compound	symmetry	functional	result
Ta3CoTe	Pmmn	r2SCAN+rVV10	unit-cell volume (Z = 2) 194.3 Å³
AlS	Pnnm	r2SCAN+rVV10	unit-cell volume 181.1 Å³; number of formula units Z 4
Nb₂SrCaO₆	P4/mmm	MACE-MPA-0 (machine-learned potential)	unit-cell volume 133.6 Å³; number of formula units Z 1
Bi₃O₄Cl	P4/mmm	HSE06 hybrid DFT	unit-cell volume (Z = 1) 139.7 Å³; volume per atom 17.46 Å³